1. Pb2KCl5 (#14): r²SCAN-L (remark: it relaxed far from the starting structure) cell volume (32 atoms) 883.5 Å³
2. delafossite CuSmO2: r2SCAN meta-GGA cell volume (hexagonal axes, Z = 3) 198.1 Å³